{"formula": "rhombohedral Ba2Mg2Al15", "sg": "R-3m, rhombohedral", "xc": "DFT (r2SCAN)", "distance to the convex hull [meV per atom]": 29, "cohesive energy [eV/atom]": 3.35, "density of states at the Fermi level [per eV per atom]": 0.36, "γ_bare [mJ/(mol K²)]": 16.1, "crystal density [g/cm^3]": 3.17}
{"formula": "orthorhombic KAuO2", "sg": "Pmmm, orthorhombic", "xc": "r2SCAN, harmonic", "upper edge divided by lower edge of the lowest-frequency gap in the r2SCAN phonon spectrum (set to 1 without a gap)": 1.48, "zero-point energy (ZPE) calculated with r2SCAN [meV per atom]": 53.4, "r2SCAN phonon entropy Sph(298 K) [J/(mol K)]": 107.2}
{"formula": "tetragonal TaAs", "sg": "I41md, tetragonal", "xc": "DFT (r2SCAN)", "heat capacity at constant volume (50 K) [J/(mol K)]": 10.8, "heat capacity at constant volume (100 K) [J/(mol K)]": 28.8, "heat capacity at constant volume (200 K) [J/(mol K)]": 42.6, "heat capacity at constant volume (298 K) [J/(mol K)]": 46.4, "heat capacity at constant volume (600 K) [J/(mol K)]": 49.0, "heat capacity at constant volume (1000 K) [J/(mol K)]": 49.6}
{"formula": "CaNi2PdZn2", "sg": "P-3m1", "xc": "PBEsol+DMFT", "γ [mJ/(mol K²)]": 6.276}
{"formula": "tetragonal MoCo3Ga2", "sg": "P4/mmm, tetragonal", "xc": "DFT (r2SCAN)", "distance to the convex hull [meV per atom]": 49, "cohesive energy [eV/atom]": 4.35, "density of states at the Fermi level [per eV per atom]": 0.41, "γ_bare [mJ/(mol K²)]": 5.88, "crystal density [g/cm^3]": 9.32}
{"formula": "tetragonal Ca2RuIrSi2", "sg": "P-4m2, tetragonal", "xc": "DFT (r2SCAN)", "distance to the convex hull [meV per atom]": 0.0, "cohesive energy [eV/atom]": 5.31, "density of states at the Fermi level [per eV per atom]": 0.45, "γ_bare [mJ/(mol K²)]": 6.30, "crystal density [g/cm^3]": 6.00, "formation enthalpy with spin-orbit coupling [eV/atom]": -0.811}
{"formula": "cubic Ni7Cu", "sg": "Fm-3m, cubic", "xc": "PBEsol+DMFT", "γ [mJ/(mol K²)]": 139.92}
{"formula": "A15 Mo3Ge", "sg": "Pm-3n", "xc": "DFT-PBEsol", "linear CTE α_avg (300 K) [ppm/°C]": 6.284, "Grüneisen parameter at 300 K": 1.853, "heat capacity Cp at 300 K [J/(mol K)]": 94.44, "third-law entropy at 298.15 K [J/(mol K)]": 113.36}
{"formula": "monoclinic In3AlN4", "sg": "Cm, monoclinic", "xc": "r2SCAN, harmonic, at constant volume", "CV(298 K) from r2SCAN harmonic phonons [J/(mol K)]": 148.0}
{"formula": "monoclinic La5YTe6", "sg": "C2/m, monoclinic", "xc": "r2SCAN+rVV10", "distance to the convex hull [meV per atom]": 9, "cohesive energy [eV/atom]": 5.17, "density of states at the Fermi level [per eV per atom]": 0.66, "γ_bare [mJ/(mol K²)]": 18.7, "crystal density [g/cm^3]": 6.52, "formation enthalpy with spin-orbit coupling [eV/atom]": -1.782}
{"formula": "AgCl", "sg": "P63/mmc", "xc": "r2SCAN, harmonic, at constant volume", "CV(298 K) from r2SCAN harmonic phonons [J/(mol K)]": 48.8, "lab value": "AgCl (Fm-3m): heat capacity = 50.79 J/(mol K) (298 K)"}
{"formula": "tetragonal Ti6MoPd", "sg": "I4/mmm, tetragonal", "xc": "DFT (r2SCAN)", "distance to the convex hull [meV per atom]": 56, "cohesive energy [eV/atom]": 4.89, "density of states at the Fermi level [per eV per atom]": 1.13, "γ_bare [mJ/(mol K²)]": 21.28, "crystal density [g/cm^3]": 6.19}
{"formula": "trigonal Pu3ICl7", "sg": "P3m1, trigonal", "xc": "r2SCAN+rVV10", "distance to the convex hull [meV per atom]": 127, "cohesive energy [eV/atom]": 4.23, "density of states at the Fermi level [per eV per atom]": 0.72, "γ_bare [mJ/(mol K²)]": 18.7, "crystal density [g/cm^3]": 4.74, "formation enthalpy with spin-orbit coupling [eV/atom]": -2.200}
{"formula": "cubic TaMo", "sg": "Fd-3m, cubic", "xc": "DFT (r2SCAN)", "lowest Γ-point phonon frequency excluding acoustic modes (imaginary reported as negative) [cm-1]": 177.5, "linear CTE α_avg (300 K) [ppm/°C]": 5.743, "Grüneisen parameter at 300 K": 1.713, "heat capacity Cp at 300 K [J/(mol K)]": 48.56, "third-law entropy at 298.15 K [J/(mol K)]": 65.36}
{"formula": "tetragonal La2Zn4SnGe3", "sg": "P-4m2, tetragonal", "xc": "DFT (r2SCAN)", "distance to the convex hull [meV per atom]": 65, "cohesive energy [eV/atom]": 3.33, "density of states at the Fermi level [per eV per atom]": 0.31, "γ_bare [mJ/(mol K²)]": 7.3, "crystal density [g/cm^3]": 7.00, "formation enthalpy with spin-orbit coupling [eV/atom]": -0.467}
{"formula": "cubic AuIn7", "sg": "Fm-3m, cubic", "xc": "DFT (r2SCAN)", "distance to the convex hull [meV per atom]": 121, "cohesive energy [eV/atom]": 2.52, "density of states at the Fermi level [per eV per atom]": 0.37, "γ_bare [mJ/(mol K²)]": 7.04, "crystal density [g/cm^3]": 8.41, "formation enthalpy with spin-orbit coupling [eV/atom]": 0.010}
{"formula": "trigonal TiV2S4Se2", "sg": "P-3m1, trigonal", "case": "on the lattice of TiSn2S4Se2", "xc": "PBEsol+DMFT", "γ [mJ/(mol K²)]": 131.76}
{"formula": "orthorhombic Cu2(OH)3Cl", "sg": "Pnma, orthorhombic", "xc": "DFT (r2SCAN)", "vibrational contribution to the entropy at 50 K [J/(mol K)]": 11.7, "vibrational contribution to the entropy at 100 K [J/(mol K)]": 43.2, "vibrational contribution to the entropy at 200 K [J/(mol K)]": 103.5, "vibrational contribution to the entropy at 298 K [J/(mol K)]": 153.9, "vibrational contribution to the entropy at 600 K [J/(mol K)]": 266.4, "vibrational contribution to the entropy at 1000 K [J/(mol K)]": 361.8}
{"formula": "tetragonal V5Te4", "sg": "I4/m, tetragonal", "xc": "PBEsol+DMFT", "γ [mJ/(mol K²)]": 32.112}
{"formula": "trigonal NiGa2Se4", "sg": "P-3m1, trigonal", "xc": "r2SCAN+rVV10", "vibrational contribution to the entropy at 50 K [J/(mol K)]": 27.3, "vibrational contribution to the entropy at 100 K [J/(mol K)]": 84.0, "vibrational contribution to the entropy at 200 K [J/(mol K)]": 177.8, "vibrational contribution to the entropy at 298 K [J/(mol K)]": 241.5, "vibrational contribution to the entropy at 600 K [J/(mol K)]": 359.8, "vibrational contribution to the entropy at 1000 K [J/(mol K)]": 448.0}
{"formula": "monoclinic Ag2PdPt3S8", "sg": "P2/m, monoclinic", "xc": "DFT (r2SCAN)", "vibrational contribution to the entropy at 50 K [J/(mol K)]": 48, "vibrational contribution to the entropy at 100 K [J/(mol K)]": 133, "vibrational contribution to the entropy at 200 K [J/(mol K)]": 290, "vibrational contribution to the entropy at 298 K [J/(mol K)]": 407, "vibrational contribution to the entropy at 600 K [J/(mol K)]": 637, "vibrational contribution to the entropy at 1000 K [J/(mol K)]": 813}
{"formula": "orthorhombic Sr3Cu2Si3", "sg": "Cmcm, orthorhombic", "xc": "DFT (r2SCAN)", "distance to the convex hull [meV per atom]": 59, "cohesive energy [eV/atom]": 3.79, "density of states at the Fermi level [per eV per atom]": 0.51, "γ_bare [mJ/(mol K²)]": 9.60, "crystal density [g/cm^3]": 4.13}
{"formula": "half-Heusler ZrPdPb", "sg": "F-43m, cubic", "xc": "DFT (r2SCAN)", "heat capacity at constant volume (50 K) [J/(mol K)]": 27.3, "heat capacity at constant volume (100 K) [J/(mol K)]": 54.3, "heat capacity at constant volume (200 K) [J/(mol K)]": 68.7, "heat capacity at constant volume (298 K) [J/(mol K)]": 72.0, "heat capacity at constant volume (600 K) [J/(mol K)]": 74.1, "heat capacity at constant volume (1000 K) [J/(mol K)]": 74.7}
{"formula": "orthorhombic La3Pt2Si3", "sg": "Cmcm, orthorhombic", "xc": "DFT (r2SCAN)", "distance to the convex hull [meV per atom]": 20, "cohesive energy [eV/atom]": 5.77, "density of states at the Fermi level [per eV per atom]": 0.37, "γ_bare [mJ/(mol K²)]": 7.04, "crystal density [g/cm^3]": 7.92, "formation enthalpy with spin-orbit coupling [eV/atom]": -1.119}